{"compound": "SnTa₃", "space_group": "Pm3̄n", "method": "DFT-r2SCAN", "λep": 2.05, "proportion of the total e-ph coupling strength λ carried by the three lowest-lying branches [%]": 33, "superconducting transition temperature [K]": 20, "anisotropic Tc [K]": 20, "Tc (McMillan) [K]": 17, "Allen-Dynes superconducting critical temperature [K]": 20, "experiment": "superconducting temperature 8.35 K (high order)"}
{"compound": "orthorhombic Ag₃Sn(100) deposited on rhombohedral InF₃(011̄2)", "method": "r²SCAN+rVV10", "remark": "this method failed a lab check: work of separation", "work of separation per unit area [J m⁻²]": 0.777}
{"compound": "BaCu2AlSe4", "space_group": "I222", "method": "r²SCAN+rVV10", "unscreened Drude plasma energy [eV]": 1.71, "lowest of the three principal unscreened plasma energies [eV]": 1.51, "lowest-energy plasmon [eV]": 14.00, "solar absorptivity of the opaque material [%]": 78, "light transmittance τv of a 10 nm layer [%]": 84, "width of the photon-energy range with hyperbolic dispersion [eV]": 0.03}
{"compound": "CeKTe₄", "space_group": "P4/nbm", "method": "r²SCAN+rVV10", "electron effective mass [m_e]": 1.60}
{"compound": "AgLaBaSe₂S", "space_group": "Cmcm", "method": "r²SCAN+rVV10 shifted to the HSE06 gap", "calculated absorption onset energy minus bandgap [eV]": 0.58, "E_onset (direct absorption, α = 10/μm) [eV]": 3.52, "absorption coefficient at 589 nm from direct transitions [per μm]": 0.00, "maximum theoretical PV efficiency for a 0.5-micrometer-thick absorber (direct absorption only) [%]": 5.1}
{"compound": "Zr₂HfSe₃Te₃", "system": "arsenic at the tellurium position (AsTe) (site 3 of 3) in a sheet, 1 in 9", "method": "DFT-r2SCAN", "remark": "doubtful", "work function φ [eV]": 5.49}
{"compound": "Ga3Al3N2Sb4", "space_group": "P3m1", "method": "DFT (LDA)", "formation energy [eV atom⁻¹]": 0.09}
{"compound": "ZrHfSi", "space_group": "Fmmm", "method": "DFT-r2SCAN", "average atomic basin volume of hafnium from Bader analysis [Å3]": 18.6, "average atomic basin volume of zirconium from Bader analysis [Å3]": 17.1, "average atomic basin volume of silicon from Bader analysis [Å3]": 21.1}
{"compound": "L12 Pt₃Fe", "system": "+1.6% biaxial strain in the (001) plane, other dimensions held", "method": "SCAN+rVV10", "remark": "not the ground state", "density of states within about 0.2 eV of the Fermi energy [states/eV per atom]": 0.809, "mean Fermi velocity ⟨vF⟩ [10⁵ m/s]": 4.159, "electron spin polarization in an energy window around EF [%]": -18.72, "highest spin moment of any atom [μB]": 3.541, "E_strain [meV/atom]": 12.10, "half-trace of the in-plane stress tensor (compression negative) [GPa]": 8.756, "experiment": "unstrained Pt3Fe (Cu3Au type, Pm-3m): ordered moment 3.3 μB (for Fe, 0 K, saturation moment)"}
{"compound": "NaCm2F9", "space_group": "Cc", "method": "DFT-r2SCAN", "closest curium–fluorine separation [Å]": 2.21, "nearest-neighbour bond length d(Na–F) [Å]": 2.32}
{"compound": "BiSbTe₃", "space_group": "P2₁/m", "method": "r²SCAN+rVV10 shifted to the HSE06 gap", "calculated absorption onset energy minus bandgap [eV]": 0.24, "E_onset (direct absorption, α = 10/μm) [eV]": 1.22, "absorption coefficient at 589 nm from direct transitions [per μm]": 59, "maximum theoretical PV efficiency for a 0.5-micrometer-thick absorber (direct absorption only) [%]": 22.6}
{"compound": "Cr2Pd3Pt3", "space_group": "Pmmm", "method": "DFT-r2SCAN", "compression modulus [GPa]": 198}
{"compound": "Si0.125Ge0.875/AlP0.8125Sb0.1875 on AlAs0.5P0.5(110)", "method": "HSE06 + SOC", "remark": "this method failed a lab check: barrier for electrons", "conduction band discontinuity ΔEc (positive if higher in the second layer) [eV]": -0.318}
{"compound": "Ta₂O₅", "space_group": "C2/m", "method": "DFT-HSE06", "lattice parameter a [Å]": 8.615, "lattice constant b [Å]": 6.675, "cell parameter along the c axis [Å]": 5.889, "mass density [g cm⁻³]": 5.809, "nearest-neighbor distance averaged over all atoms [Å]": 1.870, "conventional unit cell angle β [degrees]": 131.7, "experiment": "Ta2O5 (α, orthorhombic (low)): density 8.3 g/cm³"}
{"compound": "ordered Cs₁.₅Rb₀.₅RhO₃", "space_group": "C2/m", "method": "DFT-HSE06", "largest magnitude of the magnetisation integrated over one Rh-centred atomic sphere [μB]": 0.44, "largest magnitude of the magnetisation integrated over one O-centred atomic sphere [μB]": 0.19}
{"compound": "BiCu₃S₄", "space_group": "P4̄3m", "method": "MACE-MPA-0 (machine-learned potential)", "remark": "without LO-TO splitting", "highest optical phonon frequency at Γ [cm^-1]": 261}
{"compound": "SnZn₈Au₆", "space_group": "R3̄", "method": "DFT-r2SCAN", "width of the photon-energy range with hyperbolic dispersion [eV]": 0.00, "absorptive part ε2 of the interband dielectric function averaged from 800 to 2500 nm": 49}
{"compound": "beta-As₂Te₃", "system": "2D slab, 2 layers", "method": "r²SCAN+D3(BJ)", "energy of cleavage [J m⁻²]": 0.38}
{"compound": "ZnRuBaH₆", "space_group": "P312", "method": "DFT-r2SCAN", "energy separation ΔE to the next valence band [eV]": 0.17}
{"compound": "UKBr₅", "space_group": "C2/c", "method": "r²SCAN+U", "energy offset ΔE to the next same-spin valence band [eV]": 0.00}
{"compound": "ZrTiAl", "space_group": "Cmcm", "method": "DFT-r2SCAN", "number of 4d electrons per zirconium atom in filled states": 3.2, "barycentre of the filled part of the Zr 4d band referenced to the Fermi energy [eV]": -1.68, "number of 3d electrons per titanium atom in filled states": 2.9, "barycentre of the filled part of the Ti 3d band referenced to the Fermi energy [eV]": -1.19, "number of 3p electrons per aluminum atom in filled states": 2.4, "barycentre of the filled part of the Al 3p band referenced to the Fermi energy [eV]": -2.27}
{"compound": "CuLaSb₂", "space_group": "P4/nmm", "system": "(100) facet, outermost layer CuLaSb2, subsurface CuLaSb2", "method": "r²SCAN+rVV10", "mean in-plane tensile surface stress [N/m]": 0.5}
{"compound": "BiCs₃O₃", "space_group": "P2₁3", "method": "r²SCAN+rVV10", "number of 2p electrons per oxygen atom in filled states": 5.2, "occupied O 2p band centre relative to the VBM [eV]": -1.04}
{"compound": "PbRh₂Sc", "space_group": "Fm3̄m", "method": "DFT-r2SCAN", "compression modulus [GPa]": 155}